Calculated properties

ScNiPtGa (space group P-3m1) by DFT-r2SCAN → n(Sc 3d) per atom summed over filled states 1.8, Sc 3d-band center vs. E_F (occupied states) -2.39 eV, n(Ni 3d) per atom summed over filled states 8.9, Ni 3d-band center vs. E_F (occupied states) -1.76 eV, n(Pt 5d) per atom summed over filled states 9.0, Pt 5d-band center vs. E_F (occupied states) -3.72 eV
Hf2ZrN (space group Pnna) by DFT-r2SCAN → plasma frequency 1.50 eV, rms electron group velocity at E_F 2.03 ×10⁵ m/s, bulk resistivity × electron mean free path 48.9 ×10⁻¹⁶ Ω m², ħω_p,min 1.15 eV, ω_p,max 1.99 eV, product of bulk resistivity and mean free path (ρ_0λ) along the optimal axis 30.8 ×10⁻¹⁶ Ω m²